DFT results

## molybdenum tribromide (MoBr3) (R-3c, #167)
hybrid DFT (HSE06) results
remark: not the ground state
cell volume V (hexagonal axes): 652.0 Å³
number of atoms in the cell: 24
volume per atom: 27.16 Å³

## Be8HfTa3 (Fmmm)
PBEsol+SOC results
cell volume V (Z = 4): 555.0 Å³

## BaAg3Sn (Fmm2)
DFT (r2SCAN) results
cell volume V: 522.7 Å³
number of atoms in the cell: 20

## La2AlO3N (I4mm, #107)
r2SCANh results
cell volume V (14 atoms): 180.5 Å³

## layered perovskite Sr2RuO4 (I4/mmm)
DFT (PBE) results
cell volume V (14 atoms): 193.9 Å³
volume per atom: 13.85 Å³

## MgBe2As2 (P-3m1, #164)
r2SCAN+rVV10 results
cell volume V: 78.85 Å³
number of formula units Z: 1
volume per atom: 15.77 Å³

## strontium pyroniobate (Sr2Nb2O7) (Cmc2_1, #36)
PET-OMAD-S (machine-learned potential) results
cell volume V (Z = 4): 603.2 Å³

## barium metavanadate (BaV2O6) (C222, #21)
DFT (r2SCAN) results
cell volume V: 851.6 Å³
number of atoms in the cell: 54

## ε-indium sulphide
hybrid DFT (HSE06) results
cell volume V (hexagonal axes, Z = 6): 663.3 Å³
volume per atom: 22.11 Å³

## Cs2ZrWCl6 (P-3m1, #164)
DFT (PBE) results
cell volume V: 293.1 Å³
number of formula units Z: 1

## GaInO3 (R3c)
SevenNet-l3i5 (machine-learned potential) results
cell volume V (hexagonal axes): 345.2 Å³
number of atoms in the cell: 30

## barium uranate (BaUO4) (P2_1/c, #14)
r2SCAN+rVV10 results
cell volume V (12 atoms): 196.1 Å³

## Ca2WMoO8 (C2, #5)
DFT (PBE) results
cell volume V: 342.4 Å³
number of formula units Z: 2
volume per atom: 14.27 Å³

## CoP2O7 (P2_1/c, #14)
r2SCAN+U results
cell volume V: 456.4 Å³
number of atoms in the cell: 40

## La4SiO2 (Cmcm, #63)
r2SCAN+rVV10 results
cell volume V (Z = 4): 627.8 Å³

## GeSiS (C222, #21)
r2SCAN+rVV10 results
cell volume V (Z = 48): 3269 Å³

## LiZrRuAs (F-43m, #216)
DFT (PBEsol) results
cell volume V (16 atoms): 234.2 Å³
volume per atom: 14.64 Å³

## Zr2Ti2As4TeSe3 (C2, #5)
PET-OMAD-S (machine-learned potential) results
cell volume V: 464.6 Å³
number of formula units Z: 2

## MgRuSi (Fdd2, #43)
DFT (r2SCAN) results
cell volume V: 333.8 Å³
number of atoms in the cell: 24

## V3Mo3Ge2 (R32, #155)
DFT-LDA results
cell volume V (hexagonal axes): 325.9 Å³
number of atoms in the cell: 24

## Mo2GeSn (R-3m)
PET-OMat-S (machine-learned potential) results
cell volume V (hexagonal axes): 536.6 Å³
number of atoms in the cell: 24

## WMoRhPt (Pmmm)
DFT (r2SCAN) results
cell volume V: 59.44 Å³
number of atoms in the cell: 4

## Fe7Pt6 (R-3m, #166)
MEAM (force field) results
cell volume V (hexagonal axes): 513.0 Å³
number of formula units Z: 3

## rock-salt CaS (Fm-3m)
revPBE+D3(BJ) results
cell volume V (Z = 4): 178.5 Å³
volume per atom: 22.32 Å³

## ordered Ta0.5Nb0.5N (Imm2, #44)
PW91 results
cell volume V (8 atoms): 87.28 Å³

## SnIn (C2/m, #12)
DFT (PBEsol) results
cell volume V (4 atoms): 103.2 Å³
volume per atom: 25.79 Å³

## NbMoN2 (P-6m2)
MACE-MPA-0 (machine-learned potential) results
cell volume V: 41.79 Å³
number of formula units Z: 1

## HfSeHI (Cm, #8)
HSE06+D3 results
cell volume V (8 atoms): 162.8 Å³
volume per atom: 20.35 Å³

## Ba5Ni5F29 (P1)
r2SCAN+U results
cell volume V (39 atoms): 544.0 Å³

## YInSc3N5 (Cm, #8)
DFT (PBEsol) results
cell volume V: 242.3 Å³
number of atoms in the cell: 20

## Y2PdAg (Fm-3m, #225)
PET-OMAD-S (machine-learned potential) results
cell volume V (Z = 4): 347.4 Å³

## garnet Li3La3Te2O12
hybrid DFT (HSE06) results
cell volume V (Z = 8): 2064 Å³